BaIrO3 (barium iridate) (space group Pm-3m)
functional: r²SCAN+rVV10
spin moment at the Ir site: 0.25 μB